Compound  Symmetry  System  Theory  Remark  Result
Na2Ba2UO2S4  P-1  Mg_Na center  r2SCAN with HSE06 band edges  further charges may be stable  zero-phonon line energy E_ZPL for capture of a hole by the defect with charge 0 1.71 eV; relaxation energy E_rel (hole capture, initial charge 0) 0.47 eV; average phonon energy for hole capture in charge state 0 49 meV; lower-bound estimate of the Huang–Rhys parameter S for hole trapping in charge state 0 9.7; classical hole capture barrier (q = 0) 0.81 eV; free-to-bound emission peak (radiative hole capture, initial q = 0) 1.24 eV
Sn2Ge5C  Cmm2  -  hybrid DFT (HSE06)  doubtful: it includes the strain energy of another functional's geometry  ΔEf 0.39 eV/atom
SrBiSbO6  P-31c  600 K  DFT (r2SCAN)  -  third-order anharmonic force in classically sampled thermal configurations as a percent of the harmonic force 20; % of heat-carrying phonon scattering from 4ph processes 9; percent of lattice heat conduction due to interband phonon tunneling 9
ZrTeS4  P2/m  nanosheet, 3 ML  MACE-MPA-0+D3(BJ) (machine-learned potential)  -  cleavage energy 0.27 J/m2
Ir2TiAl  I4/mmm  -  DFT (r2SCAN)  -  imaginary part of the dielectric constant due to interband transitions at 3 eV 27; imaginary part of the dielectric constant due to interband transitions at 5 eV 12
Gd2Pt  Pnma  -  DFT (r2SCAN)  -  ρλ along the worst axis 29.3 ×10⁻¹⁶ Ω m²; transport spin polarisation 15 %
Mn2Ni4Zn2C  I4/mmm  -  DFT (r2SCAN)  -  Mn 3d electron count per atom (filled states) 5.7; band center ε_3d − EF of occupied Mn states -2.82 eV; Ni 3d electron count per atom (filled states) 8.8; band center ε_3d − EF of occupied Ni states -2.29 eV; Zn 3d electron count per atom (filled states) 10; band center ε_3d − EF of occupied Zn states -7.37 eV
Ba6Pt2NBr3  C2/m  -  r2SCAN+rVV10  -  width of the hyperbolic region 0.00 eV; mean imaginary part of the interband dielectric function from 800 to 2500 nm 5.1